Simulation summary

* Cd3Hg3TlGeSb3Se12 (R3), (3-1-21) slab: r2SCAN+rVV10 surface formation energy 0.47 J/m^2
* Mo5As4 (I4/m), (100) slab, As-terminated, with Mo beneath: r²SCAN WF 4.67 eV